Simulation summary

Calculations on TiWRuAl (F-43m) with optB88-vdW yield an electronic density of states near the Fermi level (within about 0.2 eV) of 1.153 states/eV per atom and an average Fermi velocity of 3.288 10⁵ m/s.
With optB88-vdW, we obtain for half-Heusler TiNiSb an electronic density of states near the Fermi level (within about 0.2 eV) of 1.265 states/eV per atom and an average Fermi velocity of 2.218 10⁵ m/s.
With LDA, we obtain for ScZn (Fd-3m) an electronic density of states near the Fermi level (within about 0.2 eV) of 1.595 states/eV per atom and an average Fermi velocity of 1.879 10⁵ m/s.
With GGA-PBEsol, we obtain for Pt3Cu (P-6m2) an electronic density of states near the Fermi level (within about 0.2 eV) of 1.102 states/eV per atom, an average Fermi velocity of 4.344 10⁵ m/s, a direction-averaged Drude plasma frequency of 7.415 eV, a bare in-plane plasma frequency ω_p,ab of 8.138 eV, an intraband plasma energy for polarisation parallel to the c axis of 5.701 eV and a product of resistivity and electron mean free path, averaged over directions of 5.507 10⁻¹⁶ Ω m².
Calculations on B2 RuAl (Pm-3m) with PW91 yield an electronic density of states near the Fermi level (within about 0.2 eV) of 0.826 states/eV per atom, an average Fermi velocity of 5.372 10⁵ m/s, a direction-averaged Drude plasma frequency of 7.622 eV and a product of resistivity and electron mean free path, averaged over directions of 5.661 10⁻¹⁶ Ω m².
Calculations on TaSb2 (I4/mcm) with PW91 yield an electronic density of states near the Fermi level (within about 0.2 eV) of 0.605 states/eV per atom.
With WC, we obtain for C54 TiSi2 (Fddd) (at 12 GPa) an electronic density of states near the Fermi level (within about 0.2 eV) of 0.348 states/eV per atom.
Calculations on V3MoAl2N2 (P3m1) with WC yield an electronic density of states near the Fermi level (within about 0.2 eV) of 0.702 states/eV per atom.